Within r2SCAN, hexagonal yttrium iron nickel boride Y2Fe5Ni3B2 (space group P6mm) is found to have an electrons per atom (filled shells, B 2p) of 2.8 and a band centre from the Fermi level (filled shells, B 2p) of -3.90 eV.

A potassium antisite on the erbium site in rhombohedral potassium erbium scandium oxide K4Er3ScO8 (space group R-3m) was studied in r2SCAN with HSE06 band edges (remark: further charges may be stable), where its zero phonon line (electron capture at charge -1) equals 3.78 eV, its relaxation energy (electron capture at charge -1) equals 1.16 eV, its mean phonon energy (electron capture at charge -1) equals 44 meV, its lower bound on the Huang Rhys factor (electron capture at charge -1) equals 26.5, its classical barrier to nonradiative capture (electron capture at charge -1) equals 1.48 eV and its emission peak if radiative (electron capture at charge -1) equals 2.62 eV.

monoclinic indium titanium fluoride InTiF4 (space group C2/c) was studied in r2SCAN+U, where its quadrupole coupling size (Ti) equals 32.7 MHz and its highest NQR line (Ti) equals 7.00 MHz.

Within r2SCAN, a zinc silicate-III(011) slab (space group Pnma) (terminated by O over Zn, O and ZnO) is found to have a surface energy of 0.88 J/m².

orthorhombic Mg-Pd-Ag compound Mg5Pd2Ag (space group Pbam) was studied in r2SCAN, where its resistivity times mean free path along worst axis equals 13.3 ×10⁻¹⁶ Ω m².

Within r2SCAN, InP3 on GaN(10-10) is found to have an interface energy of 1.41 J/m².

Within the RPA on the bulk modulus (on r2SCAN's orbitals), orthorhombic Hf-Nb-Mo compound HfNb2Mo (space group Immm) is found to have a bulk modulus by the RPA of 169 GPa.

A substitutional sulfur impurity at the nitrogen site (site 4 of 6) in monoclinic titanium vanadium tungsten nitride TiVW4N6 (space group Pm) (1 in every 12 substituted) was studied in LDA (remark: doubtful: it includes the strain energy of another functional's geometry), where its substitution energy equals 3.22 eV.

Within r2SCAN, orthorhombic RbNa2B6O10Cl (space group P2_12_12_1) is found to have an electron mass (along a) of 0.54 m_e, an electron mass (along b) of 0.57 m_e and an electron mass (along c) of 0.57 m_e.

Within r2SCAN, hexagonal Sc-Pd compound ScPd5 (space group P-62m) is found to have a volume of 15.5 Å³ per atom.

Within HSE06 + spin-orbit coupling, monoclinic barium bismuth oxide Ba5Bi2O2 (space group C2/m) is found to have a undoped conductivity over relaxation time (best conducting, 600 K) of 0.00022 ×10¹⁸ per Ω m s, a undoped conductivity over relaxation time (best conducting, 900 K) of 0.014 ×10¹⁸ per Ω m s, a undoped conductivity over relaxation time (second, 600 K) of 0.00014 ×10¹⁸ per Ω m s, a undoped conductivity over relaxation time (second, 900 K) of 0.010 ×10¹⁸ per Ω m s, a undoped conductivity over relaxation time (third, 600 K) of 5.8e-05 ×10¹⁸ per Ω m s and a undoped conductivity over relaxation time (third, 900 K) of 0.0042 ×10¹⁸ per Ω m s.

Within HSE06, a titanium interstitial defect in orthorhombic Si2(CN2)N2 (space group Aea2) is found to have a zero phonon line (electron capture at charge +1) of 2.94 eV, a relaxation energy (electron capture at charge +1) of 1.71 eV, a mean phonon energy (electron capture at charge +1) of 55 meV, a lower bound on the Huang Rhys factor (electron capture at charge +1) of 31.3, a classical barrier to nonradiative capture (electron capture at charge +1) of 0.22 eV and an emission peak if radiative (electron capture at charge +1) of 1.22 eV.

Within r2SCAN with HSE06's shift, a-In–Ge–Te–Se (13 at.% In, 10 at.% Ge, 16 at.% Te and 61 at.% Se) (remark: a learned potential made the glass) is found to have a refractive index at 1550 nm of 3.014.

Within r2SCAN, orthorhombic V-Al compound V13Al3 (space group Amm2) is found to have a net moment of 0.07 μB per atom.

Within r2SCAN, a neutral Zn vacancy in MgZn3Se4 (space group I-42m) (site 2b at 0 0 0.5, Zn-rich) is found to have a defect formation energy of 4.02 eV.

Within PBEsol, orthorhombic Nb4CN (space group Cmmm) (in the Hf4CN lattice) is found to have a lowest optical phonon at the zone centre (negative if imaginary) of -40.09 cm⁻¹.

Within GW (G0W0 from r2SCAN), cubic Ti-Ir-Mg-Al compound TiIrMgAl (space group F-43m) is found to have a calculated smallest direct gap of 1.624 eV.

Within LDA, tetragonal Ta-Ir-Al compound TaIr3Al2 (space group P4/mmm) (P = 20 GPa) is found to have a density of states within about 0.2 eV of the Fermi level of 0.249 states/eV per atom.

tetragonal La-Cu-In compound La2CuIn8 (space group P4/mmm) was studied in r2SCAN, where its reflectance (450 nm) equals 65 %, its reflectance (550 nm) equals 74 %, its reflectance (633 nm) equals 73 % and its reflectance (650 nm) equals 73 %.

Within r2SCAN with HSE06 band edges, a vacant boron site in rhombohedral Sr6CaHf(BO3)6 (space group R-3) (in the growth limit that most favours this defect) (remark: further charges may be stable) is found to have a formation energy with Fermi level in mid gap of 2.30 eV.

hexagonal Y-Au compound Y3Au5 (space group P-62m) was studied in r2SCAN, where its calculated band gap with spin-orbit coupling equals 0.00 eV.

tetragonal Sc-Au-Ga compound Sc5AuGa4 (space group P4/mmm) was studied in r2SCAN, where its plasma frequency equals 3.10 eV, its rms Fermi velocity equals 3.85 ×10⁵ m/s, its resistivity times mean free path equals 22.0 ×10⁻¹⁶ Ω m², its lowest plasma frequency equals 1.73 eV, its highest plasma frequency equals 3.59 eV and its resistivity times mean free path along best axis equals 16.6 ×10⁻¹⁶ Ω m².

Within r2SCAN, rhombohedral Pd-Pt-Sn compound Pd12Pt6Sn (space group R-3) is found to have a site moments (Pt) of 0.30 μB.

Within r2SCAN, KPuIrO6 (space group C2/m) is found to have a site moments (Ir) of -0.37 μB.